Calculated properties

## orthorhombic SrCaSn(001) deposited on tetragonal germanium dioxide (101)
r2SCAN+rVV10 results
shortest distance across: 2.17 Å

## rock-salt holmium arsenide (100) deposited on cubic zinc sulfide (110)
r2SCAN+rVV10 results
shortest distance across: 2.58 Å
interface dipole: -0.834 eV

## cubic copper tantalum sulfide (100) deposited on orthorhombic strontium bismuth tantalate (100)
r2SCAN+rVV10 results
shortest distance across: 2.01 Å